Computed values

Formula, Symmetry, Functional, Remark, Result
Cs12Pb11SiBr24Cl12, "P1, No. 1", r2SCAN, -, net magnetic moment per formula unit 0.00 μB
NbCoSi, "Pnma, No. 62", r2SCAN, -, magnetic moment 0.00 μB per formula unit
Ru2MnSb, "P4/mmm, No. 123", r2SCAN, -, total magnetic moment per formula unit 0.00 μB
Pd2Au, C2/c, r2SCAN, the magnetic order is undecided, magnetic moment per formula unit 0.32 μB
NpSn2Ge, P4/mmm, r2SCAN, -, magnetic moment 0.00 μB/formula unit
rubidium tetrafluoroborate, "Pnma, No. 62", r2SCAN, -, net moment 0.00 μB per formula unit
Cs4Pa3UO12, Im-3m, r2SCAN, -, total magnetic moment per formula unit 1.0 μB
LaTe, Pm-3m, PBE, -, magnetic moment 0.49 μB/formula unit
PbIn2Se4, "R-3m, No. 166", r2SCAN+rVV10, -, total magnetic moment 0.00 μB/formula unit
FeIr7, "Fm-3m, No. 225", r2SCAN, -, total spin moment 0.00 μB per formula unit
Ti4N5, Fmmm, r2SCAN, -, magnetic moment per formula unit 0.00 μB
CoCu7, Fm-3m, HSE06, not the ground state, magnetic moment per formula unit 2.08 μB